Ca2 N1 O3 P1 (No. 62) was studied in GW (G0W0@r²SCAN), where its calculated bandgap energy equals 6.57 eV.
Within HSE, CaSeO₃·6H₂O (No. 146) is found to have a calculated bandgap energy of 6.72 eV.
Within r²SCAN, La1 O1 S1 (No. 64) is found to have an energy above the ground-state hull of 0.0 meV/atom, an atomisation energy per atom of 6.14 eV atom⁻¹ and a density of 5.29 g cm⁻³.
Within rev-vdW-DF2, Hf2 Se4 Te2 Ti1 (No. 12) (remark: doubtful) is found to have an electronic density of states near the Fermi level (within about 0.4 eV) of 0.318 states/eV per atom.